Calculated properties

* cubic Ti₆Rh₇Ga₁₆ (space group Fm-3m, no. 225): DFT-r2SCAN states at the Fermi level 0.48 per eV per atom
* monoclinic AgNbTe₂ (space group Cm, no. 8): r²SCAN+rVV10 states at the Fermi level 0.23 per eV per atom
* YPdAg (space group I4mm): DFT-r2SCAN states at the Fermi level 0.51 per eV per atom
* monoclinic Ca₂Co₂Si₂C (space group C2/m, no. 12): DFT-r2SCAN states at the Fermi level 0.39 per eV per atom
* tetragonal Ba₂PdCu₃Sn₄ (space group P-4m2, no. 115): DFT-r2SCAN states at the Fermi level 0.47 per eV per atom
* monoclinic Sr₈In₂Sn (space group C2/m, no. 12): DFT-r2SCAN states at the Fermi level 0.35 per eV per atom
* monoclinic ZrVTe₄ (space group P2/m, no. 10): r²SCAN+rVV10 states at the Fermi level 0.36 per eV per atom
* Fe6CoAl (space group Cmmm): DFT-r2SCAN states at the Fermi level 0.40 per eV per atom
* Ba3Mg7In2 (space group P2/m): DFT-r2SCAN states at the Fermi level 0.62 per eV per atom
* CrTa2Te6 (space group C2/m): r²SCAN+rVV10 states at the Fermi level 0.35 per eV per atom
* tetragonal Zr₃Ag₄ (space group I4/mmm, no. 139): DFT-r2SCAN states at the Fermi level 0.41 per eV per atom
* monoclinic V₂Cu (space group P2₁/m, no. 11): DFT-r2SCAN states at the Fermi level 0.64 per eV per atom
* orthorhombic Y₆Ag₂In (space group Immm, no. 71): DFT-r2SCAN states at the Fermi level 0.91 per eV per atom
* tetragonal Pd₇ZnSb₂As₂ (space group I4/mmm, no. 139): DFT-r2SCAN states at the Fermi level 0.36 per eV per atom
* hexagonal Pr₂Zn₁₇ (space group P6₃/mmc, no. 194): DFT-r2SCAN states at the Fermi level 0.23 per eV per atom
* tetragonal La₅Ge₂As (space group I4/mcm, no. 140): DFT-r2SCAN states at the Fermi level 0.64 per eV per atom
* Y2Ni3AuGe4 (space group P-4m2): DFT-r2SCAN states at the Fermi level 0.42 per eV per atom
* orthorhombic CeTeSe (space group Immm, no. 71): r²SCAN+rVV10 states at the Fermi level 0.92 per eV per atom
* hexagonal TiRh₃ (space group P6₃/mmc, no. 194): DFT-r2SCAN states at the Fermi level 0.76 per eV per atom
* rhombohedral La₂Ni₁₆Cu (space group R3m, no. 160): DFT-r2SCAN states at the Fermi level 1.02 per eV per atom
* orthorhombic Ba₄SbS₂ (space group Cmcm, no. 63): r²SCAN+rVV10 states at the Fermi level 0.093 per eV per atom
* Pd8GeP2 (space group C2/m): DFT-r2SCAN states at the Fermi level 0.37 per eV per atom
* trigonal YCo₂P₂ (space group P-3m1, no. 164): DFT-r2SCAN states at the Fermi level 0.61 per eV per atom
* monoclinic Y₅Al₄ (space group P2₁/c, no. 14): DFT-r2SCAN states at the Fermi level 0.76 per eV per atom